Calculated properties

| compound | space group | functional | result | observed |
|---|---|---|---|---|
| CaGe2F6 | Fdd2 | DFT-PBE | density 2.06 g/cm³; energy above competing phases 10 meV/atom; cohesive energy 4.53 eV/atom | - |
| fluorite-type NbH<sub>2</sub> | - | DFT-r2SCAN | density 6.71 g/cm³; energy above competing phases -132 meV/atom; cohesive energy 3.97 eV/atom; states at Fermi level 0.31 per eV per atom | cohesive energy = 4.13 eV per atom |